SCAN predicts that the tantalum molybdenum carbide TaMoC2 in P-6 has a unit cell volume (12 atoms) of 137.4 Å³.
GGA-PBEsol predicts that Zr2CB in P4mm has a volume of the conventional unit cell (Z = 3) of 161.7 Å³.
MACE-MPA-0 (machine-learned potential) gives CsNa2As in Fm-3m a volume of the unit cell of 458.4 Å³, a number of formula units Z of 4 and a volume per atom of 28.65 Å³.
GGA-PBE predicts that the molybdenum iron cobalt carbide Mo3Fe2CoC in Fd-3m has a conventional cell volume of 1340 Å³ and a number of formula units Z of 16.